Computed values

Crystal  Symmetry  System  Theory  Result
Au3GeSr(100) surface  P4/nmm  outermost layer a half-occupied layer of SrAuGe, subsurface 2 Au  r²SCAN  vacuum work function 3.6 eV
Ba3AgAs4  Immm  -  r²SCAN+rVV10  partial DOS of Ba 5d states at E_F per eV and Ba atom 0.12; partial DOS of Ag 4d states at E_F per eV and Ag atom 0.095; partial DOS of As 4s states at E_F per eV and As atom 0.008; partial DOS of As 4p states at E_F per eV and As atom 0.26
Bi6CaO20V4  P-1  F atom occupying an O lattice site, site 2i at 0.25 0.19 0.76  r²SCAN with HSE06 band edges  zero-phonon line for hole capture in charge state 0 2.91 eV; Franck–Condon relaxation energy on hole trapping by the 0 charge state 1.17 eV; mean phonon energy of the q → q + 1 hole-capture transition with q = 0 72 meV; lower-bound Huang-Rhys factor for capture of a hole by the defect with charge 0 16.3; classical energy barrier for hole capture by multiphonon emission at charge 0 0.64 eV; luminescence band maximum for radiative capture of a hole by the defect with charge 0 1.74 eV
Ba2Au3Al4Ge  P-4m2  -  r²SCAN  reflectivity for light of wavelength 450 nm 51 %; reflectivity for light of wavelength 550 nm 59 %; reflectivity for light of wavelength 633 nm 57 %; reflectivity for light of wavelength 650 nm 58 %